Simulation summary

HfZrSbN (space group P$\bar{6}$m2) was studied in r²SCAN-L, where its unit cell volume equals 137.7 Å³ and its number of formula units Z equals 2.